Simulation summary

DFT-r2SCAN predicts that the (100) facet of CCa₂Fe₂Ge₂ [C2/m, monoclinic] (outermost layer half a layer of C, subsurface Ca) has a tensile surface stress averaged over directions of 0.8 N/m.
DFT-r2SCAN gives O₄RuZn [P2/c, monoclinic] (T = 600 K) a median speed (heat carriers along the worst direction) of 2.0 km/s and a median lifetime (heat carriers along the worst direction) of 2.9 ps.
r2SCAN+rVV10 gives Se₅Sn₃ [P3̄m1, trigonal] a volume of 26.7 Å³/atom.
r2SCAN+rVV10 with HSE06 band edges predicts that Ir(111) on B2O3(01−11) (trigonal boria structure) has an electron barrier of 4.10 eV.
r2SCAN+rVV10 gives a 2D slab of H₂S₂Sr (remark: doubtful: it includes the strain energy of another functional's geometry) an energy of formation of -1.05 eV/atom.
HSE06 with spin–orbit coupling predicts that electrons as charge carriers in Ag₃Se₂TaTe₂ [Cmm2, orthorhombic] has a highest power factor over relaxation time (300 K) of 12 ×10¹⁰ W/(m K² s), a highest power factor over relaxation time (600 K) of 19 ×10¹⁰ W/(m K² s) and a highest power factor over relaxation time (900 K) of 21 ×10¹⁰ W/(m K² s).
r2SCAN+rVV10 gives NpSe₃Tl₃ [P2₁/m, monoclinic] a magnetisation of 0.20 T.
PBE0+SOC predicts that Al₅Mn [Amm2, orthorhombic] has a volume of 14.0 Å³/atom.
DFT-r2SCAN gives CuInRuSc [Pmmm, orthorhombic] a mean Bader basin volume (Sc) of 10.3 Å³, a mean Bader basin volume (Ru) of 21.1 Å³, a mean Bader basin volume (Cu) of 16.0 Å³ and a mean Bader basin volume (In) of 17.7 Å³.
DFT-PBEsol predicts that Rh₄W [I4/m, tetragonal] (cell parameters taken from CrRh₄) has a lowest optical phonon at the zone centre (negative if imaginary) of 162.3 cm⁻¹.
DFT-r2SCAN gives AgY [Pm3̄m, cubic] a mean Bader charge (Y) of 1.59 e and a mean Bader charge (Ag) of -1.59 e.
DFT-HSE06 gives AgF₆InRb [C2, monoclinic] a calculated band gap of 2.88 eV.
DFT-HSE06 predicts that substitutional gold on the germanium site (Au_Ge) in scheelite hafnium germanate (1 of 4 replaced) has a lattice constant c of 10.48 Å, a mean distance from the doped site to its 4 nearest neighbours of 1.976 Å and a change in volume per atom of 2.876 %.
DFT-r2SCAN predicts that B₄ScY [P6/mmm, hexagonal] has a bulk modulus of 180 GPa.
r2SCAN+rVV10 with HSE06 band edges predicts that Fm-3m GeTe(111) on Cmc21 Rb2S3(110) has a valence offset (film less substrate) of 0.781 eV and a conduction offset (film less substrate) of -1.33 eV.
DFT-r2SCAN gives As₄Ca₃Ga₂ [Pnnm, orthorhombic] an elastic constant (C11) of 60.9 GPa, an elastic constant (C12) of 31.6 GPa, an elastic constant (C13) of 31.0 GPa, an elastic constant (C22) of 108 GPa, an elastic constant (C23) of 36.5 GPa and an elastic constant (C33) of 118 GPa.